First-principles data

We ran MACE-MPA-0 (machine-learned potential) on Ga4B3As7 in R3, rhombohedral and found that its formation energy is -0.03 eV/atom.
When CuAlOSe in P4/nmm, tetragonal is calculated with rev-vdW-DF2, the formation energy is -1.22 eV/atom.
We ran r2SCAN on the inner-shell 4f electrons of Pb atoms in Pb3SnTe4 in P4/mmm, tetragonal (reference: lead, in space group 225) and found that its core-level binding energy referenced to the VBM is 137.50 eV, its core-level shift (CLS) is 0.60 eV, its core-level shift excluding final-state screening is 0.11 eV and its final-state relaxation component of ΔBE is 0.50 eV.
When Ba3Ge4Se in Pnma is calculated with HSE06, the calculated electronic band gap is 1.51 eV.
We ran vdW-DF-cx on Ta2WMo in Fm-3m, cubic and found that its frequency of the lowest Γ-point optical mode (negative values denote imaginary frequencies) is 168.5 cm⁻¹.
We ran r2SCAN+U on Ba7Fe(BO3)6 in R-3, rhombohedral and found that its first-neighbor distance r(B–O) is 1.37 angstrom, its first-neighbor distance r(Fe–O) is 2.04 angstrom and its first-neighbor distance r(Ba–O) is 2.64 angstrom.
When Ag2TeS3 in Cc, monoclinic (carriers: holes) is calculated with HSE06 with spin-orbit coupling where it matters, at 300 K, the valence-band DOS effective mass md* from HSE06 is 2.10 mₑ.
We ran HSE06 on the Ba2Mg(BO3)2 (01-18) surface in R-3m, rhombohedral (top layer 2 O, then B, from the bulk band edges) and found that its surface ionization potential is 5.56 eV.
When LaInSn2 in P4/mmm, tetragonal is calculated with r2SCAN, the reflectance at a wavelength of 450 nm is 64 %, the reflectance at a wavelength of 550 nm is 68 %, the reflectance at a wavelength of 633 nm is 72 % and the reflectance at a wavelength of 650 nm is 74 %.
We ran r2SCAN on Nb2Fe3Co in R-3m, rhombohedral (remark: metallic, and in good metals electrons carry most of the heat) and found that its B/G ratio is 1.95, its compressional wave velocity is 5.97 km/s, its speed of sound (transverse waves) is 3.30 km/s, its Debye-averaged speed of sound is 3.67 km/s, its Debye characteristic temperature is 458 K and its glass limit of κ_lat is 1.2 W/m-K.
We ran r2SCAN on TaCrP in P4/nmm, tetragonal and found that its V/N is 13.5 Å³ per atom.
When Mg2GeSiO6 in Cc, monoclinic (uniaxial strain ε = +2.4% along [001]) is calculated with rigid-ion Morse (force field) (remark: doubtful: this method may have relaxed the cell to another structure than the given one), the strain energy is 3.074 meV per atom and the uniaxial stress (tension positive) is 3.628 GPa.
When valence-band holes in RbCd4As3 in R-3m, rhombohedral is calculated with r2SCAN with spin–orbit coupling (remark: The undoped crystal's own electrons and holes change the coefficient by 10 μV/K or more up to 10¹⁹ per cm³ at 300 K, up to 10²⁰ at 600 K and up to 10²⁰ at 900 K, and the second set's often at heavier doping and lower temperature too. Those values, of which some even have their sign reversed, hang on the gap, and on giving electrons and holes the same relaxation time. r2SCAN usually makes a gap too narrow), the peak thermoelectric power factor per relaxation time at 300 K is 4.4 ×10¹⁰ W/(m K² s) and the peak thermoelectric power factor per relaxation time at 600 K is 14 ×10¹⁰ W/(m K² s).
When valence-band holes in GaAl3N4 in Cm, monoclinic is calculated with PBEsol on HSE06 bands with spin–orbit coupling, the high-energy cut-off of the phonon spectrum is 110 meV.
When TiSiC2 in R3m, rhombohedral is calculated with SOGGA, the frequency of the lowest Γ-point optical mode (negative values denote imaginary frequencies) is 159.9 cm⁻¹, the orientationally averaged electronic relative permittivity εr,∞ is 13.42 and the orientationally averaged refractive index in the long-wavelength limit is 3.663.
When UP2O7 in P1 is calculated with r2SCAN+U, the G is 19.1 GPa, the E is 49.9 GPa, the Poisson's ratio is 0.31, the mass density is 4.09 g/cm^3, the bulk modulus is 40.3 GPa and the universal anisotropy index A^U is 1.6.
We ran RPA@r2SCAN on V2CoIn in Immm and found that its formation energy is 0.04 eV/atom.
We ran r2SCAN+rVV10 on C14H9Cl2NO in P21, monoclinic and found that its me* (16° from [101]) is 3.3 mₑ, its effective electron mass in the b direction is 6.0 mₑ and its me* (8° from [10−1]) is 6.3 mₑ.
When Ba8PtAu2In in P2/m is calculated with r2SCAN, the resistivity–mean free path product along the worst axis is 50.6 ×10⁻¹⁶ Ω m² and the current spin polarisation P is -16 %.
When AlPSe4 in I222, orthorhombic is calculated with r2SCAN+rVV10, the energy above the ground-state hull is 18 meV per atom, the atomisation energy per atom is 3.47 eV/atom and the mass density is 3.70 g/cm^3.
When AgInGeS4 in I-4, tetragonal is calculated with PBEsol (remark: doubtful), the hole effective mass (harmonic mean over directions) is 1.017 mₑ.
We ran r2SCAN on Hf2Ta4Ga3C3 in C2/c, monoclinic and found that its bare plasma frequency ωpl is 3.26 eV, its RMS Fermi velocity is 4.75 ×10⁵ m/s, its ρ0λ product is 23.7 ×10⁻¹⁶ Ω m², its smallest intraband plasma frequency is 2.44 eV, its plasma frequency along the direction where it is highest is 3.67 eV and its ρλ along the most favorable axis is 19.5 ×10⁻¹⁶ Ω m².
When RbLiPbO2 in C2/m, monoclinic is calculated with r2SCAN with spin–orbit coupling, the r2SCAN Eg w/ SOC is 2.68 eV.
When the In2AlN3 (10-10) surface in P-3m1, trigonal (8.2 Å thick film) is calculated with r2SCAN, the average nearest-neighbor distance is 2.088 angstrom, the separation of the film's two opposite outermost atomic planes is 7.382 angstrom and the shortest nearest-neighbor distance is 1.888 angstrom.
When valence-band holes in hexacelsian (barium aluminosilicate) in P-3, trigonal is calculated with HSE06 with spin–orbit coupling (remark: The holes are so heavy that they may hop rather than move in bands, which the calculation assumes), the Seebeck coefficient at 900 K and a carrier concentration of 1e+18 cm⁻³ is 898 μV K⁻¹, the Seebeck coefficient at 900 K and a carrier concentration of 1e+19 cm⁻³ is 700 μV K⁻¹, the Seebeck coefficient at 900 K and a carrier concentration of 1e+20 cm⁻³ is 502 μV K⁻¹ and the Seebeck coefficient at 900 K and a carrier concentration of 1e+21 cm⁻³ is 304 μV K⁻¹.
We ran rVV10 on a vanadium substitutional on tantalum in Hf2TaS4Te2 in P3m1, trigonal (on 1 of 4 sublattice sites) (remark: doubtful) and found that its electronic density of states near the Fermi level (within about 0.4 eV) is 0.355 states/eV per atom, its net spin magnetization integrated over the cell is 2.763 Bohr magnetons and its largest single-site spin moment (m_max) is 1.847 Bohr magnetons.
When Sc2Pt5Al in Pbam is calculated with r2SCAN, the C_abs/V of a small sphere in water (400–700 nm) is 11 μm²/μm³ and the C_abs/V of a small sphere in water (700–1350 nm) is 3.4 μm²/μm³.
We ran r2SCAN and HSE06 on BaCu(SeO3)2 in Pmn21, orthorhombic (remark: signs depend on the cell's orientation) and found that its piezoelectric modulus e15 is 0.08 C m⁻², its piezoelectric modulus e24 is -0.05 C m⁻², its piezoelectric modulus e31 is 0.14 C m⁻², its piezoelectric modulus e32 is -0.25 C m⁻² and its piezoelectric modulus e33 is -0.47 C m⁻².
We ran r2SCAN on Pd5AlSb in P4/mmm, tetragonal and found that its imaginary part of the dielectric constant due to interband transitions at 0.5 eV is 41, its imaginary part of the dielectric constant due to interband transitions at 0.75 eV is 68, its imaginary part of the dielectric constant due to interband transitions at 1 eV is 68, its imaginary part of the dielectric constant due to interband transitions at 1.25 eV is 38, its imaginary part of the dielectric constant due to interband transitions at 1.5 eV is 23 and its imaginary part of the dielectric constant due to interband transitions at 2 eV is 15.
When Ba2Sc2O5 in Ima2, orthorhombic is calculated with r2SCAN, the m*_DOS (electrons) is 0.79 mₑ, the Nc at 300 K is 1.8e+19 per cm³, the energy distance from the lowest conduction band to the next is 0.93 eV, the effective hole mass is 1.3 mₑ, the valence-band density-of-states effective mass is 2.2 mₑ and the effective valence band density of states (300 K) is 8.2e+19 per cm³.
When electron transport in BaIn in Cmcm, orthorhombic is calculated with r2SCAN with spin–orbit coupling (remark: The undoped crystal's own electrons and holes change the coefficient by 10 μV/K or more up to 10²¹ per cm³ at 300 K, up to 10²¹ at 600 K and up to 10²¹ at 900 K, and the second set's often at heavier doping and lower temperature too. Those values, of which some even have their sign reversed, hang on the overlap, and on giving electrons and holes the same relaxation time. r2SCAN can close a real gap. HSE06 gives these bands no gap), the Seebeck coefficient at 600 K and a carrier concentration of 1e+18 cm⁻³ is -2 μV K⁻¹, the Seebeck coefficient at 600 K and a carrier concentration of 1e+19 cm⁻³ is -2 μV K⁻¹, the Seebeck coefficient at 600 K and a carrier concentration of 1e+20 cm⁻³ is -4 μV K⁻¹ and the Seebeck coefficient at 600 K and a carrier concentration of 1e+21 cm⁻³ is -26 μV K⁻¹.
When the Al3Si2AsS2 (11-20) surface in P3m1, trigonal is calculated with r2SCAN, the specific surface energy is 0.85 J/m^2.